r²SCAN gives CoNiSc₂ (Fm3̄m, cubic) an absorption of a small sphere in water (400 to 700 nm) of 17 μm²/μm³ and an absorption of a small sphere in water (700 to 1350 nm) of 7.2 μm²/μm³. optPBE-vdW gives Hf₂O₈TiV (C222, orthorhombic) an energy of formation of -3.3 eV/atom. optB86b-vdW gives Au₆CuIn₂Pd (P3m1, trigonal) (superlattice, 2/2 stacking) (remark: doubtful: it includes the strain energy of another functional's geometry) an energy of formation of 0.0 eV/atom. r2SCAN with HSE06's shift gives amorphous Al36Zr33Hf31 oxide (remark: a learned potential made the glass) a calculated Tauc gap of 5.365 eV and a refractive index at 633 nm of 2.008. HSE06 + SOC gives Cu₂S₂TeZr (C2/m, monoclinic) a undoped Seebeck coefficient (best conducting, 300 K) of 547 μV/K, a undoped Seebeck coefficient (best conducting, 600 K) of 304 μV/K, a undoped Seebeck coefficient (best conducting, 900 K) of 220 μV/K, a undoped Seebeck coefficient (second, 300 K) of 799 μV/K, a undoped Seebeck coefficient (second, 600 K) of 473 μV/K and a undoped Seebeck coefficient (second, 900 K) of 366 μV/K. r2SCAN+rVV10 gives AuORb₄ (Cmcm, orthorhombic) an energy of formation of -0.6 eV/atom. r2SCAN with HSE06 band edges predicts that a Mg interstitial (Mgᵢ) in wolframite-type MgMoO₄ (remark: further charges may be stable) has a unpaired electrons (charge +2) of 0.00 and a unpaired electrons (charge +1) of 1. r2SCAN + SOC predicts that holes in LaInTeO6 (P-31c) (remark: The holes are so heavy that they may hop rather than move in bands, which the calculation assumes) has a highest power factor over relaxation time (300 K) of 17 ×10¹⁰ W/(m K² s), a highest power factor over relaxation time (600 K) of 19 ×10¹⁰ W/(m K² s) and a highest power factor over relaxation time (900 K) of 18 ×10¹⁰ W/(m K² s). PBEsol+D3 predicts that Ba₃OS₂ (P3̄m1, trigonal) (P3m1 ordered phase, 17% dissimilar pairs) has a mean electron mass of 0.43 m_e. r2SCAN+rVV10 gives CsCuSe4 (P212121) an electron mass (along a) of 0.28 m_e and an electron mass (along b) of 41 m_e. r²SCAN predicts that Cu₂Ni₃Pd₂ (Cm, monoclinic) has a density of states within about 0.4 eV of the Fermi level of 0.916 states/eV per atom, a spin polarisation near the Fermi level of -64.77 %, a largest spin moment on one atom of 0.778 μB and an energy of mixing from Cu2Pd5 and Cu2Ni5 in the C2/m structure of 17.78 meV/atom. r2SCAN with HSE06 band edges predicts that a N atom occupying a P lattice site (NP) in Cd₂GeP₄ (Pnma, orthorhombic) (4c site (0.1, 0.25, 0.42), most favorable growth conditions for this defect) has a formation energy with Fermi level in mid gap of 1.93 eV. r²SCAN gives ScTe (P6₃/mmc, hexagonal) an energy of formation of -1.3 eV/atom. r²SCAN predicts that Rh₉Si₂Y₃Zr₃ (P6̄2m, hexagonal) has an interband ε2 (3 eV) of 15 and an interband ε2 (5 eV) of 11. r²SCAN gives YAg8Al4 (I4/mmm) a plasma frequency of 4.65 eV, a rms Fermi velocity of 6.73 ×10⁵ m/s, a resistivity times mean free path of 16.3 ×10⁻¹⁶ Ω m², a lowest plasma frequency of 4.56 eV, a highest plasma frequency of 4.82 eV and a resistivity times mean free path along best axis of 15.0 ×10⁻¹⁶ Ω m². r2SCAN+D3(BJ) gives a neutral Se-site vacancy (VSe) (next to 3 Sn) in S₄Se₄Sn₃Ta (P2/m, monoclinic) (24-atom supercell) a mean outward shift of the defect site's first shell of neighbours of -0.038 Å and a largest shift of a host atom of 0.323 Å. r2SCAN+D3(BJ) gives AsFO (Pna2₁, orthorhombic) a lattice constant a of 5.960 Å, a lattice constant b of 7.775 Å, a lattice constant c of 4.325 Å, a density of 3.642 g/cm³, a mean distance to the nearest neighbour of 1.770 Å and a shortest distance from O to its first shell of neighbours of 1.773 Å. LDA gives akimotoite (MgSiO3) (R-3) a median energy of the optical transitions of 12.98 eV. r2SCAN+U predicts that NiO₈P₂Sb (P2₁/m, monoclinic) has an energy above hull of 118 meV/atom, a density of 4.28 g/cm³ and a formation energy with spin-orbit coupling of -1.968 eV/atom. r2SCAN+rVV10 with HSE06 band edges predicts that interstitial K in RbKS (Pnma) (in the growth that favours it most) has a formation energy with Fermi level in mid gap of 0.40 eV. r²SCAN predicts that Ge₂Ru₂Y (I4/mmm, tetragonal) has a vibrational free energy (50 K) of 33 meV/atom, a vibrational free energy (100 K) of 30 meV/atom, a vibrational free energy (200 K) of 12 meV/atom, a vibrational free energy (298 K) of -16 meV/atom, a vibrational free energy (600 K) of -145 meV/atom and a vibrational free energy (1000 K) of -375 meV/atom. r2SCAN+rVV10 predicts that As₂Ca₂Sb (P4/mbm, tetragonal) has a field gradient Vzz (Ca) of 2.35 ×10²¹ V/m², a field gradient's asymmetry (Ca) of 0.56, a quadrupole coupling size (Ca) of 2.32 MHz, a highest NQR line (Ca) of 0.480 MHz, a field gradient Vzz (Sb) of -28.0 ×10²¹ V/m² and a field gradient's asymmetry (Sb) of 0.00. PBEsol+DMFT predicts that As₂NbSn₂Ti (P4mm, tetragonal) has a largest lasting moment of a d shell in the paramagnet of 0.089 μB, a largest instantaneous moment of a d shell of 1.746 μB and a mass enhancement of the quasiparticles of 1.110. PBEsol gives BaMgO₂ (P3₁21, trigonal) a lowest optical phonon at the zone centre (negative if imaginary) of 76.70 cm⁻¹, a mean electronic relative permittivity of 3.715, a long-wavelength refractive index (mean over directions) of 1.927 and a birefringence (extraordinary less ordinary index) of 0.023.